Calculations on NaSi (sodium silicide) (C2/c) with DFT (r2SCAN) yield a unit cell volume of 748.5 Å³ and a number of formula units Z of 16.